| Crystal | Symmetry | System | Method | Result |
|---|---|---|---|---|
| Cu$_5$Zn$_4$Ga | R$\bar{3}$m, No. 166 | - | r²SCAN | share of sunlight that a flat surface absorbs 23 %; plasmonic quality −ε1/ε2 at 800 nm 7.26; reflectance at 800 nm 95 %; transmittance of daylight through a film 10 nm thick 38 %; contrast of the reflectance between polarisations at 800 nm 0 points; ratio of the second-greatest to the greatest of the three principal plasma energies 1 |
| B2 YZn | Pm-3m | +1% biaxial strain in the (001) plane | r²SCAN | density of states within about 0.2 eV of the Fermi level 0.894 states/eV per atom; mean Fermi velocity 3.843 10⁵ m/s; Drude plasma energy (mean over directions) 4.539 eV; Drude plasma energy (in the basal plane) 4.563 eV; Drude plasma energy (along c) 4.489 eV; resistivity times mean free path, ρλ (mean over directions) 11.14 10⁻¹⁶ Ω m² |